Formula	Space group	Method	Result
Cd3Mg3S4Se2	C2/m	MACE-MPA-0+D3(BJ) (machine-learned potential)	unit cell volume (Z = 2) 467.9 Å³
CsAgHfF6	P312	optB88-vdW	volume of the conventional unit cell (9 atoms) 191.8 Å³
HgBiSb	P3m1	AM05	cell volume 87.43 Å³; number of atoms in the cell 3
LuTiSn	P4/nmm	MACE-MPA-0 (machine-learned potential)	unit cell volume 136.1 Å³; number of atoms in the cell 6
TiSi₂O₆	Pbcn	r2SCAN meta-GGA	unit cell volume 412.6 Å³; number of atoms in the cell 36
Sn₂GeSi₇	R3m	MACE-MPA-0 (machine-learned potential)	volume of the conventional unit cell (hexagonal axes) 705.9 Å³; number of formula units Z 3
SnBiSe₃	R3̄	PET-OMAD-S+D3(BJ) (machine-learned potential)	unit cell volume (hexagonal axes) 794.7 Å³; number of atoms in the cell 30; volume per atom 26.49 Å³
Hf4Bi7Sb	I-42m	HSE06 hybrid DFT	cell volume (24 atoms) 632.7 Å³; volume per atom 26.36 Å³